First-principles data

formula, space group, functional, remark, result
CsCl-type ruthenium aluminide, -, AM05, -, conventional cell volume 26.30 Å³; number of atoms in the cell 2; volume per atom 13.15 Å³
Al2Zr4CN, #164, PET-OMAD-S (machine-learned potential), -, conventional cell volume 131.8 Å³; number of formula units Z 1
Ag3Zn3Sn2, Pmm2, PET-OMAD-S (machine-learned potential), doubtful: it relaxed to a cell whose proportions differ from the given one's by over 8%, conventional cell volume 143.9 Å³; number of atoms in the cell 8; volume per atom 17.99 Å³
HfTiO4, #88, HSE06, -, conventional cell volume 253.9 Å³; number of formula units Z 4; volume per atom 10.58 Å³
GaCdNaTe3, #8, r2SCAN, -, conventional cell volume 419.8 Å³; number of atoms in the cell 12
Ga2ZrF6, Pnnm, PBE, -, conventional cell volume (18 atoms) 443.3 Å³
SnHf3O8, #3, r2SCAN, -, conventional cell volume (Z = 1) 145.9 Å³
Ti4Mg2CN, #164, rMS-RPBEl, -, conventional cell volume 122.4 Å³; number of formula units Z 1; volume per atom 15.30 Å³
AlGa2As3, #156, PBE, -, conventional cell volume (6 atoms) 143.1 Å³
Cu2Pt3Ti, #65, r2SCAN+SOC, -, conventional cell volume 167.3 Å³; number of formula units Z 2
BaPtO3, P63mc, r2SCAN, -, conventional cell volume (10 atoms) 156.6 Å³
barium titanate, #148, PBEsol, -, conventional cell volume (hexagonal axes) 421.2 Å³; number of atoms in the cell 30